Calculations on Ti2VO2(PO4)2 [P21/c] with HSE06 hybrid DFT yield a size of the largest magnetic moment inside any vanadium atomic sphere of 2.15 μ_B.
Calculations on VOI2 [Immm] with HSE06 hybrid DFT yield a size of the largest magnetic moment inside any vanadium atomic sphere of 1.00 μ_B, a size of the largest magnetic moment inside any oxygen atomic sphere of 0.16 μ_B and a size of the largest magnetic moment inside any iodine atomic sphere of 0.10 μ_B.
Calculations on BaDy2NiO5 [Immm] with HSE06 hybrid DFT (remark: 4f moments left out) yield a size of the largest magnetic moment inside any nickel atomic sphere of 1.63 μ_B.
With HSE06 hybrid DFT, we obtain for Ba2FeCl6 [P21/c, no. 14] a size of the largest magnetic moment inside any iron atomic sphere of 3.60 μ_B.
Calculations on iron uranate (FeUO4) [Pca21, no. 29] with HSE06 hybrid DFT yield a size of the largest magnetic moment inside any iron atomic sphere of 3.42 μ_B.
Calculations on SrBiCoRuO6 [Pc] with HSE06 hybrid DFT yield a size of the largest magnetic moment inside any cobalt atomic sphere of 2.61 μ_B, a size of the largest magnetic moment inside any ruthenium atomic sphere of 1.57 μ_B and a size of the largest magnetic moment inside any oxygen atomic sphere of 0.23 μ_B.